Q: What does HSE06 hybrid DFT give for Ba₄MgO₁₂Pu₃ (C2/m)?
A: The calculated band gap is 2.30 eV.

Q: What does r2SCAN meta-GGA give for antiperovskite Mn₃NSn?
A: The plasma frequency is 2.74 eV, the rms Fermi velocity is 3.65 ×10⁵ m/s and the resistivity times mean free path is 26.0 ×10⁻¹⁶ Ω m².

Task: estimate the r2SCAN meta-GGA result for AlN₄Sc₂Y (Cmmm) (+3.6% biaxial strain in (010), no Poisson relaxation).
Answer: calculated smallest direct gap 0.747 eV

Task: estimate the r2SCAN meta-GGA result for Ti2Co3In (P4/mmm).
Answer: electrons per atom (filled shells, In 5p) 2.6 and band centre from the Fermi level (filled shells, In 5p) -3.75 eV

Task: estimate the r2SCAN meta-GGA result for Bi₂HfNi₄Sb₂Zr₂ (I-42m).
Answer: hole mass (in the ab plane) 0.42 m_e

Task: estimate the HSE06 hybrid DFT result for CuGa₂V (P4/mmm).
Answer: density of states within about 0.2 eV of the Fermi level 0.220 states/eV per atom, mean Fermi velocity 5.974 10⁵ m/s, shear modulus (Hill average) 81.39 GPa, Young's modulus (Hill average) 205.7 GPa, elastic constant C11 248.8 GPa and elastic constant C12 86.20 GPa

Q: What does r2SCAN meta-GGA give for CrMoRh₆ (P4/mmm) (remark: metallic, and in good metals electrons carry most of the heat)?
A: The bulk over shear modulus is 1.63, the longitudinal sound speed is 6.44 km/s, the transverse sound speed is 3.74 km/s, the mean sound speed is 4.15 km/s, the Debye temperature is 514 K and the minimum lattice thermal conductivity is 1.3 W/(m K).

Q: What does r2SCAN+D3(BJ)-ATM give for KScO2 (P63/mmc)?
A: The static permittivity is 14.7.